DFT results

[HSE06] orthorhombic Sc2FeRuIn2 [Amm2, orthorhombic], +3.6% uniaxial strain along [100]: longest distance from Ru to its first shell of neighbours = 2.863 Å, mean transverse strain = -1.001 %